Simulation summary

r2SCAN gives Ba4 Cu1 Rh3 (space group No. 25) a formation energy of -0.18 eV per atom.
r2SCAN gives Gd1 Ni2 Sn2 (space group No. 129) a maximum spin moment within an atomic sphere of 7.13 μ_B.